Computed values

SnGe3O8 [Immm], holes | r2SCAN+SOC | Seebeck coefficient at 600 K and a carrier concentration of 1e+18 cm⁻³: 633 uV/K | Seebeck coefficient at 600 K and a carrier concentration of 1e+19 cm⁻³: 435 uV/K | Seebeck coefficient at 600 K and a carrier concentration of 1e+20 cm⁻³: 243 uV/K | Seebeck coefficient at 600 K and a carrier concentration of 1e+21 cm⁻³: 93 uV/K
NiMg2O3 [C2/m, #12], (131)-oriented surface, NiMg2O3-terminated, with NiMg2O3 beneath, from the bulk band edges | r2SCAN+U | VBM depth below vacuum: 5.13 eV
GaFe5 [Cmmm, #65], (001)-oriented surface, terminated by a half layer of Fe, with Fe2Ga beneath | DFT-r2SCAN | work function Φ: 3.88 eV
ZrBr [R-3m, #166], electrons | r2SCAN+SOC (remark: The undoped crystal's own electrons and holes change the coefficient by 10 μV/K or more up to 10²¹ per cm³ at 300 K, up to 10²¹ at 600 K and up to 10²¹ at 900 K, and the second set's often at heavier doping and lower temperature too. Those values, of which some even have their sign reversed, hang on the gap, and on giving electrons and holes the same relaxation time. r2SCAN usually makes a gap too narrow. HSE06 gives these bands a gap of 0.13 eV) | Seebeck coefficient at 900 K and a carrier concentration of 1e+18 cm⁻³: -20 uV/K | Seebeck coefficient at 900 K and a carrier concentration of 1e+19 cm⁻³: -22 uV/K | Seebeck coefficient at 900 K and a carrier concentration of 1e+20 cm⁻³: -37 uV/K | Seebeck coefficient at 900 K and a carrier concentration of 1e+21 cm⁻³: -130 uV/K
BaSeO3 [R3c] | r2SCAN shifted to the HSE06 gap | long-wavelength index of refraction: 1.91 | ε_∞: 3.66 | 589 nm refractive index: 1.95 | birefringence Δn at long wavelengths: 0.136 | refractive-index anisotropy at 589 nm: 0.148 | V_d: 35
La4PTe3 [Cmmm] | r2SCAN+rVV10 | EFG V_zz (P): 0.33 ×10²¹ V/m² | asymmetry parameter of the electric field gradient at P: 0.07
CaNb10O18 [Pc] | r2SCAN shifted to the HSE06 gap | calculated absorption threshold measured from the band-gap energy: 0.20 eV | lowest photon energy with direct absorption coefficient α_dir ≥ 10 μm⁻¹: 1.72 eV | α at 589 nm (direct transitions only): 35 per μm | theoretical maximum power conversion efficiency of a 0.5 μm thick solar cell from direct absorption: 24.2 %
MnCr5 [Cmmm, #65] | DFT-r2SCAN | V/N: 13.3 Å³/atom